Simulation summary

Q: What does DFT-PBE give for Ba3Pb2Ge7 in C2/m?
A: The unit cell volume is 667.4 Å³, the number of formula units Z is 2 and the volume per atom is 27.81 Å³.

Q: What does DFT-r2SCAN give for TaGeSi in I4mm?
A: The unit cell volume is 91.78 Å³ and the number of atoms in the cell is 6.

Task: estimate the DFT-r2SCAN result for C15 Laves phase CeIr<sub>2</sub>.
Answer: unit cell volume (Z = 8) 436.3 Å³ and volume per atom 18.18 Å³

Task: estimate the RPBE result for Tl in P63/mmc.
Answer: unit cell volume 67.54 Å³ and number of atoms in the cell 2

Task: estimate the DFT-r2SCAN result for Hf2CuZnGe2 in P42/mmc.
Answer: unit cell volume 195.6 Å³ and number of atoms in the cell 12

Task: estimate the DFT-r2SCAN result for BaTiNiAs<sub>2</sub> in I-4m2.
Answer: unit cell volume (10 atoms) 217.7 Å³

Task: estimate the DFT-PBE result for IrPS in Pmn2<sub>1</sub>.
Answer: unit cell volume (Z = 2) 94.93 Å³

Task: estimate the DFT-PBEsol result for δ′-Ti<sub>2</sub>N.
Answer: unit cell volume 148.0 Å³, number of atoms in the cell 12 and volume per atom 12.33 Å³

Task: estimate the DFT-r2SCAN result for NbFeP<sub>2</sub> in Pnma.
Answer: unit cell volume (16 atoms) 223.2 Å³

Q: What does r2SCAN+U+rVV10 give for WCl<sub>4</sub> in P-1?
A: The unit cell volume is 123.7 Å³, the number of atoms in the cell is 5 and the volume per atom is 24.73 Å³.

Q: What does MACE-MPA-0 (machine-learned potential) give for SnGe<sub>4</sub>Se<sub>5</sub> in Cm?
A: The unit cell volume is 491.2 Å³ and the number of formula units Z is 2.

Q: What does SevenNet-l3i5 (machine-learned potential) give for ordered Ba<sub>2</sub>AsCl<sub>0.5</sub>Br<sub>0.5</sub> in P2/m?
A: The unit cell volume is 303.5 Å³ and the number of atoms in the cell is 8.

Q: What does SevenNet-0 (machine-learned potential) give for hexagonal USi<sub>2</sub>?
A: The unit cell volume (Z = 1) is 53.51 Å³.

Q: What does SCAN+rVV10 give for SnO in Pca2<sub>1</sub>?
A: The unit cell volume (8 atoms) is 150.2 Å³.

Q: What does r2SCAN+rVV10 give for NiSi2Se5F in P-1?
A: The unit cell volume (Z = 2) is 413.1 Å³.

Q: What does DFT-r2SCAN give for MgPd<sub>4</sub>Cu in Cmmm?
A: The unit cell volume (12 atoms) is 173.4 Å³.

Task: estimate the optB86b-vdW result for Mg<sub>2</sub>Cu in Fddd.
Answer: unit cell volume 859.2 Å³, number of atoms in the cell 48 and volume per atom 17.90 Å³

Q: What does DFT-r2SCAN give for Cu<sub>3</sub>O<sub>2</sub>(BO<sub>3</sub>) in P2<sub>1</sub>/c?
A: The unit cell volume is 361.1 Å³ and the number of atoms in the cell is 36.

Q: What does r2SCAN+U give for SrMoF<sub>6</sub> in P-1?
A: The unit cell volume is 104.9 Å³ and the number of formula units Z is 1.

Task: estimate the DFT-r2SCAN result for HfRhPtMg in I-4m2.
Answer: unit cell volume (Z = 2) 130.6 Å³

Task: estimate the DFT-r2SCAN result for W<sub>15</sub>IrC<sub>16</sub> in Fmm2.
Answer: unit cell volume 1330 Å³ and number of formula units Z 4

Q: What does r2SCAN+D3(BJ) give for ZnSe in P63/mmc?
A: The unit cell volume is 74.49 Å³ and the number of formula units Z is 2.

Task: estimate the DFT-PBEsol result for Al2Ga2Se3S2 in Cm.
Answer: unit cell volume 354.7 Å³ and number of formula units Z 2

Q: What does DFT-r2SCAN give for CsTaN2 in I-42d?
A: The unit cell volume (Z = 4) is 342.6 Å³.